DFT results

Compound, Symmetry, System, Theory, Remark, Result
monoclinic Ba4MgU3O12, C2/m, -, r2SCAN+U, -, distance to the next valence band of its spin 0.00 eV; distance to the valence top of the other spin 2.56 eV
orthorhombic Mo3NiB3, Cmcm, -, DFT-r2SCAN, -, shear modulus 202 GPa; Young's modulus 500 GPa; Poisson ratio 0.24; density 8.78 g/cm³; hydrostatic bulk modulus 319 GPa; universal anisotropy index 0.10
TiNi4, I4/m, -, MACE-MPA-0 (machine-learned potential), -, shear modulus (Hill average) 69.52 GPa; Young's modulus (Hill average) 183.6 GPa; elastic constant C11 240.7 GPa; elastic constant C12 127.6 GPa; elastic constant C13 138.2 GPa; elastic constant C33 242.2 GPa
tetragonal Mn7As3, I4/mmm, -, r2SCAN+rVV10, -, volume 14 Å³/atom
Pt3AuB, R-3m, -, DFT-r2SCAN, -, interband ε2 (0.5 eV) 50; interband ε2 (0.75 eV) 55; interband ε2 (1 eV) 48; interband ε2 (1.25 eV) 29; interband ε2 (1.5 eV) 21; interband ε2 (2 eV) 14
tetragonal Tb2Ti2O5S2, I4/mmm, -, DFT-HSE06, 4f levels left out, theoretical least direct gap 1.89 eV
a-Si86N14 (mass density 2.393 g cm⁻³), -, -, DFT-r2SCAN, a learned potential made the glass, static dielectric constant 16.467
orthorhombic Ti5Sn, Cmmm, -, MACE-MPA-0 (machine-learned potential), -, formation energy -0.2 eV/atom
orthorhombic Lu2NiSn6, Cmmm, -, DFT-r2SCAN, -, quadrupole coupling size (Ni) 8.27 MHz; highest NQR line (Ni) 4.13 MHz
Al3As2Sb, I-4m2, -3% biaxial strain in the (001) plane, DFT-PBEsol, -, "energy relative to the unstrained cell 14.54 meV/atom; mean in-plane stress, positive in tension -3.220 GPa"
Mg2TiSnO6, R3, electrons, HSE06+SOC, -, Seebeck coefficient at 600 K (doping 1e+18 per cm³) -732 μV/K; Seebeck coefficient at 600 K (doping 1e+19 per cm³) -534 μV/K; Seebeck coefficient at 600 K (doping 1e+20 per cm³) -338 μV/K; Seebeck coefficient at 600 K (doping 1e+21 per cm³) -153 μV/K
rutile TiO2, -, Ga–Nb defect pair (Ga_Ti–Nb_Ti), DFT-HSE06, sensitive to the host's soft mode; shallow levels aren't counted, highest stable charge 1 e; lowest stable charge -1 e
orthorhombic Na2SeO4, Fddd, electrons, r2SCAN+SOC, -, Seebeck coefficient at 900 K (doping 1e+18 per cm³) -557 μV/K; Seebeck coefficient at 900 K (doping 1e+19 per cm³) -360 μV/K; Seebeck coefficient at 900 K (doping 1e+20 per cm³) -175 μV/K
monoclinic K2Na2NpO4, C2/m, -, DFT-r2SCAN, -, theoretical band gap 0.4 eV
spinel Y2MgS4, -, Mg antisite on the Y site (Mg_Y), r2SCAN with HSE06 band edges, -, zero phonon line (electron capture at charge 0) 2.13 eV; relaxation energy (electron capture at charge 0) 0.78 eV; mean phonon energy (electron capture at charge 0) 26 meV; lower bound on the Huang Rhys factor (electron capture at charge 0) 30.5; classical barrier to nonradiative capture (electron capture at charge 0) 0.58 eV; emission peak if radiative (electron capture at charge 0) 1.35 eV
monoclinic Cd31SnSe24S8, Cm, (120) facet, DFT-r2SCAN, -, surface energy 0.3 J/m2